DFT results

| Compound | Space group | Method | Remark | Result |
|---|---|---|---|---|
| YAl2 | Cmmm | r2SCAN | - | unit cell volume 250.0 Å³; number of formula units Z 4 |
| Li2PbSiSe4 | Cm | r2SCAN | - | unit cell volume 379.5 Å³; number of formula units Z 2 |
| Y7AlNb8O32 | P1 | r2SCANh | - | unit cell volume 579.4 Å³; number of atoms in the cell 48; volume per atom 12.07 Å³ |
| Rh5GeSi2 | Pbam | r2SCAN | - | unit cell volume 218.1 Å³; number of formula units Z 2 |
| MoPt2-type VNi2 | - | r2SCAN | - | unit cell volume 66.60 Å³; number of formula units Z 2 |
| rock-salt CrN | Fm-3m | r2SCAN | not the ground state; doubtful | unit cell volume 73.68 Å³; number of formula units Z 4; volume per atom 9.210 Å³ |
| Fe2BeSi | Fm-3m | PBE | - | unit cell volume (Z = 4) 156.6 Å³ |
| Ca7La16BeSn8O48 | P1 | HSE06 | - | unit cell volume (Z = 1) 1142 Å³ |
| Tm3PbSi | Pm-3m | PET-OMat-S (machine-learned potential) | - | unit cell volume (5 atoms) 146.5 Å³ |
| In5Zn | Pmma | HSE12s | - | unit cell volume 302.2 Å³; number of formula units Z 2; volume per atom 25.18 Å³ |
| YThSb2 | R-3m | r2SCAN | - | unit cell volume (hexagonal axes) 373.3 Å³; number of formula units Z 3; volume per atom 31.11 Å³ |
| CaMn2O4 | Pbcm | BEEF-vdW | - | unit cell volume (Z = 4) 322.0 Å³ |